Computed values

| compound | symmetry | case | functional | result |
|---|---|---|---|---|
| CuAu-ordered InAlAs2 | P-4m2 | - | r2SCAN+rVV10 | calculated Eg 1.24 eV |
| GaAl3Se6 | P3, no. 143 | - | DFT (r2SCAN) | shear modulus G 13 GPa; elastic modulus 30 GPa |
| BaPt(AsO4)2 | P-3, no. 147 | - | DFT (r2SCAN) | square root of the c-axis mean-square displacement (MSD) of Ba at 298 K 0.106 Å; u_rms of Ba perpendicular to c at 298 K 0.104 Å; square root of the c-axis mean-square displacement (MSD) of Pt at 298 K 0.076 Å; u_rms of Pt perpendicular to c at 298 K 0.059 Å; square root of the c-axis mean-square displacement (MSD) of As at 298 K 0.083 Å; u_rms of As perpendicular to c at 298 K 0.069 Å |
| Ba2CuNpS5 | Cmc21, no. 36 | - | r2SCAN+rVV10 | net spin moment 0.00 μB/atom |
| Ta2MoTe2S4 | P3m1, no. 156 | - | r2SCAN+rVV10 | inverse volume compressibility 34.7 GPa |
| Ga–Si–As–Te–Se glass (12 at.% Ga, 16 at.% Si, 25 at.% As, 33.8 at.% Te and 13.2 at.% Se) | - | - | a learned potential | density 4.536 g/cm3; number density 32.075 atoms/nm³; mean coordination number 2.912 |
| CsHgBr3 | P3121, no. 152 | free carriers (electrons) | r2SCAN with spin–orbit coupling | (S²σ/τ)_max at T = 300 K 3.0 ×10¹⁰ W/(m K² s); (S²σ/τ)_max at T = 600 K 8.4 ×10¹⁰ W/(m K² s); (S²σ/τ)_max at T = 900 K 16 ×10¹⁰ W/(m K² s) |
| LaIrIn | P-62m, no. 189 | - | DFT (r2SCAN) | formation energy ΔEcp relative to the most competing phases 5 meV/atom |
| In4BiAs2Sb | C222, no. 21 | P-4m2 ordering | MACE-MPA-0 (machine-learned potential) | volume 33.8 Å^3/atom |
| CsAgTeS3 | P21/c | at 300 K | r2SCAN+rVV10 | κL ∥ a (within one 100 nm grain) 0.47 W m⁻¹ K⁻¹; b-axis lattice thermal conductivity of a single 100 nm grain 0.53 W m⁻¹ K⁻¹; c-axis κph within one 100 nm crystallite 0.58 W m⁻¹ K⁻¹ |
| InSbF6 | C2/m, no. 12 | - | r2SCAN shifted to the HSE06 gap | direct optical absorption onset E_onset at 1 μm⁻¹ 4.86 eV; calculated onset–gap separation (E_onset − E_gap) 0.59 eV; direct optical absorption onset E_onset at 10 μm⁻¹ 4.89 eV; absorption coefficient at 589 nm from direct transitions 0.00 per μm; ideal solar cell efficiency for a 0.5 μm thick absorber with direct absorption only 0.0 % |
| In3GaAs3P | Cm, no. 8 | - | DFT (r2SCAN) | calculated Eg 0.39 eV |